{"compound": "tetragonal TiZn2Si", "space_group": "P4/mmm", "system": "+1% biaxial strain in the (001) plane", "method": "DFT-LDA", "cell volume per atom [Å³/atom]": 13.5}
{"compound": "monoclinic InAl2Cl7", "space_group": "C2", "method": "DFT (r2SCAN)", "net magnetic moment μ [μ_B/atom]": 0.00}
{"compound": "tetragonal Ga4SbSe3", "space_group": "I4/mmm", "method": "DFT (PBEsol)", "enthalpy of formation [eV/atom]": -0.31}
{"compound": "rhombohedral K3Sc3NpS8", "space_group": "R-3m", "method": "r2SCAN+rVV10", "spacing between the uppermost valence band and the next one of like spin [eV]": 0.21}
{"compound": "tetragonal spinel Mn3O4", "method": "r2SCAN+U", "μ_0M [T]": 0.00, "energy of the lowest non-ferromagnetic order relative to the ferromagnetic state [meV per magnetic atom]": -44, "lab value": "saturation magnetisation = 0.274 T (body-centred tetragonal, 0 K)"}
{"compound": "monoclinic Sn4S6TeSe", "space_group": "Cm", "method": "optPBE-vdW", "enthalpy of formation [eV/atom]": -0.41}
{"compound": "tetragonal Ba2Sr2Bi2O(210)", "space_group": "I4/mmm", "system": "Ba2Sr2Bi2O termination above Ba2Sr2Bi2O, from the bulk band edges", "method": "hybrid DFT (HSE06)", "surface electron affinity (EA) [eV]": 2.30}
{"compound": "Zr6In2C", "space_group": "P4/mmm", "method": "DFT (r2SCAN)", "mean Bader charge on zirconium atoms [e]": 0.90, "mean Bader charge on indium atoms [e]": -1.53, "mean Bader charge on carbon atoms [e]": -2.33}
{"compound": "rhombohedral Ag6BiBr12", "space_group": "R-3", "method": "r2SCAN+rVV10", "density of states at the Fermi energy [per eV per atom]": 0.73}
{"compound": "junction between LaScO3 and La0.5Y0.5Al0.5Lu0.5O3, strained to La0.5Y0.5Al0.5Lu0.5O3 (001)", "method": "a dielectric-dependent hybrid+SOC", "calculated E_g(LaScO3) [eV]": 6.212, "calculated E_g(La0.5Y0.5Al0.5Lu0.5O3) [eV]": 6.873}
{"compound": "trigonal Sc2Pd3PtGa2(10-12)", "space_group": "P3m1", "method": "DFT (r2SCAN)", "surface energy [J m-2]": 1.43}
{"compound": "hexagonal MoCoP", "space_group": "P-62m", "method": "DFT (r2SCAN)", "remark": "the magnetic order is undecided", "net magnetic moment μ [μ_B/atom]": 0.07}
{"compound": "HgTe", "space_group": "F-43m", "method": "HSE06+D3", "crystal density [g/cm3]": 8.13, "energy relative to competing phases [meV/atom]": -195, "lab value": "density = 8.17 g/cm³"}
{"compound": "triclinic K4AuI2Cl", "space_group": "P-1", "method": "PET-MAD-S 1.6 (machine-learned potential)", "enthalpy of formation [eV/atom]": -1.52}
{"compound": "tetragonal Ti2NiGa", "space_group": "P4/mmm", "method": "MACE-MPA-0 (machine-learned potential)", "bulk modulus [GPa]": 130}
{"compound": "rhombohedral Pd3PtCu3", "space_group": "R-3", "method": "DFT (r2SCAN)", "EFG tensor eigenvalue V_zz for Pd [×10²¹ V/m²]": 0.55, "η of the EFG at Pd": 0.44, "Pd quadrupolar coupling constant C_Q (absolute value) [MHz]": 8.74, "Pd NQR frequency ν_NQR (highest line) [MHz]": 2.53, "EFG tensor eigenvalue V_zz for Cu [×10²¹ V/m²]": 1.50, "η of the EFG at Cu": 0.43}
{"compound": "bilayer CuCl(OH)", "method": "r2SCAN+rVV10", "work of adhesion (W_ad) [J m-2]": 0.407, "shear stiffness per unit area [GPa/nm]": 15.3, "van der Waals gap (nucleus to nucleus) [angstrom]": 1.93}
{"compound": "α-WP2", "system": "Ag incorporated on the W sublattice, 10% Ag", "method": "r2SCAN+SOC", "D(E) averaged from about 0.4 eV below to about 0.4 eV above E_F [states/eV per atom]": 0.352}
{"compound": "SnSiO4", "space_group": "C2221", "method": "LAK", "cell volume per atom [Å³/atom]": 16.3}
{"compound": "monoclinic Rb2SrThS4", "space_group": "P2/m", "system": "antisite Sr on the Rb sublattice, site 1e at 0.5 0.5 0, in the growth that favours it most", "method": "r2SCAN+rVV10 with HSE06 band edges", "remark": "further charges may be stable", "defect formation energy E^f for a mid-gap Fermi level [eV]": -0.96}
{"compound": "orthorhombic CsHoZnTe3", "space_group": "Cmcm", "method": "r2SCAN+rVV10", "Cs RMS displacement per axis at 298 K [angstrom]": 0.157, "Ho RMS displacement per axis at 298 K [angstrom]": 0.113, "Zn RMS displacement per axis at 298 K [angstrom]": 0.131, "Te RMS displacement per axis at 298 K [angstrom]": 0.114}
{"compound": "monoclinic La3AlCrS7", "space_group": "P21", "method": "r2SCAN and PBEsol+U", "largest longitudinal piezoelectric stress constant [C/m²]": 1.04, "maximum longitudinal piezoelectric strain coefficient [pC/N]": 29.6, "highest shear-mode piezoelectric charge coefficient [pC/N]": 33.3, "absolute hydrostatic piezoelectric constant d_h [pC/N]": 5.0, "longitudinal g_max [mV m/N]": 114, "largest squared electromechanical coupling coefficient for thickness vibration [%]": 6.2}
{"compound": "Cs2PdBiSb", "space_group": "Amm2", "system": "1 + 1 superlattice", "method": "SevenNet-0+D3(BJ) (machine-learned potential)", "largest normal-mode wavenumber at the simulation cell's Brillouin-zone center [1/cm]": 194.9}
{"compound": "tetragonal GaSi2Sb", "space_group": "I-42d", "method": "r2SCAN+rVV10", "cell volume per atom [Å³/atom]": 24.2}